First-principles data

When the Nb4N5/GaN(0001) contact is calculated with r2SCAN, the interface energy is 0.96 J/m². When α-Ga4GeO8 in C2/m is calculated with HSE06, the calculated band gap is 4.25 eV. We ran r2SCAN on an antiperovskite SnYb3O(111) slab in Pm-3m (outermost layer O, subsurface Yb3Sn) and found that its work function is 3.61 eV. When CaGe3Se4 in Pm is calculated with HSEsol, the calculated least direct gap is 0.82 eV, the calculated band gap with spin-orbit coupling is 0.80 eV, the density is 5.06 g/cm³ and the energy above competing phases is 58 meV/atom. When Sc4Ge3 in I-43d is calculated with PBEsol, the energy of formation is -0.89 eV/atom. When a tetragonal MgGeP2(101)/tetragonal AgAlSe2(101) heterostructure, fit 4 is calculated with HSE06 (remark: this method missed its lab check), the valence offset (film less substrate) is -0.06 eV and the conduction offset (film less substrate) is -0.29 eV. When AuPd2NiBa6 in R3 is calculated with r2SCAN, the states at Fermi level with spin-orbit coupling is 0.65 per eV per atom. We ran r2SCAN on GaRh2Mg4Si in P-6m2 and found that its elastic constant (C11) is 188 GPa, its elastic constant (C12) is 104 GPa, its elastic constant (C13) is 52.8 GPa, its elastic constant (C33) is 104 GPa and its elastic constant (C44) is 56.8 GPa. We ran r2SCAN+rVV10 on In2Ag2Te3S in C2 and found that its bulk over shear modulus is 3.27, its longitudinal sound speed is 3.30 km/s, its transverse sound speed is 1.54 km/s, its mean sound speed is 1.73 km/s, its Debye temperature is 164 K and its minimum lattice thermal conductivity is 0.36 W/(m K). We ran r2SCAN on wolframite-type MgWO4 in P2/c and found that its bulk over shear modulus is 2.23, its longitudinal sound speed is 5.89 km/s, its transverse sound speed is 3.12 km/s, its mean sound speed is 3.49 km/s, its Debye temperature is 468 K and its minimum lattice thermal conductivity is 1.4 W/(m K). When Se0.78Si0.22 glass is calculated with r2SCAN+rVV10 (remark: a learned potential made the glass), the mean Born charge (Se) is -0.63 e and the mean Born charge (Si) is 2.23 e. When ScF3 (scandium(III) fluoride) in R-3c is calculated with r2SCAN, the nearest neighbours (Sc–F) is 2.02 Å. When Al2AgAu in P4/mmm is calculated with PET-OMat-S (machine-learned potential), the energy of formation is -0.15 eV/atom. When SnHfSrBaO6 in F-43m is calculated with r2SCAN (remark: has imaginary modes; without LO-TO splitting), the top optical phonon is 816 cm-1. When the (001) surface of LaAuSe2 in Pbcm (ending in half a plane of AuSe over LaSe) is calculated with r2SCAN+rVV10, the surface energy is 0.77 J/m2. We ran r2SCAN+rVV10 on W3TiS6Se2 in R-3m and found that its density of states within about 0.4 eV of the Fermi level is 0.514 states/eV per atom.